r2SCAN+rVV10 run on ZrO₂ (111) (Fm-3m) covered by BaBr₂ (001) (Pnma) finished: work of separation per unit area = 0.51 J/m2, d_min (film–substrate) = 2.55 angstrom, interfacial dipole = -0.22 eV